Within r²SCAN, hexagonal Ti₄GaC₂Sb in P-6m2, no. 187 is found to have a colour CIELAB (L*) of 76, a colour CIELAB (a*) of 1, a colour CIELAB (b*) of 11 and a colour CIELAB (C*) of 11.
Y2RhGeSi in C2/m was studied in r²SCAN, where its colour CIELAB (L*) equals 72, its colour CIELAB (a*) equals 2, its colour CIELAB (b*) equals 0.00 and its colour CIELAB (C*) equals 2.
ScAgZnSn in Pmmm was studied in r²SCAN, where its colour CIELAB (L*) equals 79, its colour CIELAB (a*) equals -1, its colour CIELAB (b*) equals 3 and its colour CIELAB (C*) equals 3.
Within r²SCAN, cubic YRh₃C in Pm-3m, no. 221 is found to have a colour CIELAB (L*) of 80, a colour CIELAB (a*) of -6, a colour CIELAB (b*) of 2 and a colour CIELAB (C*) of 6.